Cu4SSe5 [No. 59] by r²SCAN -> total magnetic moment 0.00 μB per formula unit
CaNi7O12 [No. 204] by r2SCAN+U -> total magnetic moment 6.0 μB per formula unit
Co3Fe3Pt2 [No. 47] by GGA-PBEsol (remark: another spin order may be lower) -> total magnetic moment 14.09 μB per formula unit
AsMnORh [No. 129] by r2SCAN+rVV10 -> total magnetic moment 0.00 μB per formula unit
VIr2 [I41/amd] by r²SCAN -> total magnetic moment 0.37 μB per formula unit
FeB4 [Pnnm] by GGA-PBE -> total magnetic moment 0.00 μB per formula unit
ErHg [No. 221] by r²SCAN (remark: 4f moments left out) -> total magnetic moment 0.00 μB per formula unit
europous sulfate [No. 141] by r²SCAN -> total magnetic moment 7.00 μB per formula unit